First-principles data

tetragonal GaNi2Ti2Sb [I-42d, No. 122], Va_Ga defect; r²SCAN with HSE06 band edges (remark: further charges may be stable); zero-phonon line for hole capture in charge state 0 0.41 eV; reorganisation energy λ for hole capture by a centre of charge 0 0.09 eV; peak emission energy Eem for hole capture at charge 0 (if radiative) 0.32 eV; spectral width of the emission at room temperature (h⁺ capture, initial q = 0) 0.16 eV
orthorhombic yttrium oxytungstate [P212121, No. 19], Zr_Y defect, Wyckoff site 4a, x = 0.02, y = 0.1, z = 0.47; r²SCAN with HSE06 band edges (remark: further charges may be stable); zero-phonon line for hole capture in charge state 0 3.84 eV; reorganisation energy λ for hole capture by a centre of charge 0 0.96 eV; average phonon energy ⟨ħω⟩ for hole trapping at a defect of charge 0 77 meV; lower bound on the Huang–Rhys factor S for hole capture in charge state 0 12.4; classical hole capture barrier from the configuration coordinate diagram (initial charge 0) 2.17 eV; peak emission energy Eem for hole capture at charge 0 (if radiative) 2.88 eV
orthorhombic dibarium silicate, Cl_O defect, Wyckoff position 4c at (0.19, 0.25, 0.43); r²SCAN with HSE06 band edges (remark: further charges may be stable); zero-phonon line for hole capture in charge state -1 4.94 eV; reorganisation energy λ for hole capture by a centre of charge -1 1.31 eV; average phonon energy ⟨ħω⟩ for hole trapping at a defect of charge -1 69 meV; lower bound on the Huang–Rhys factor S for hole capture in charge state -1 19.1; classical hole capture barrier from the configuration coordinate diagram (initial charge -1) 2.50 eV; peak emission energy Eem for hole capture at charge -1 (if radiative) 3.63 eV
monoclinic Sr2TiO9P2 [Cc, No. 9], Li_Sr defect, Wyckoff site 4a, x = 0, y = 0.38, z = 0.5; r²SCAN with HSE06 band edges (remark: further charges may be stable); E_ZPL (electron capture, initial charge 0) 3.16 eV; reorganization energy for electron capture by the q = 0 defect 1.38 eV; mean phonon energy Eph for capture of an electron by the 0 charge state 77 meV; lower limit of the Huang-Rhys parameter for electron capture at q = 0 17.9; classical ΔEb for nonradiative electron capture at charge 0 0.57 eV; emission peak energy for radiative electron capture in charge state 0 1.78 eV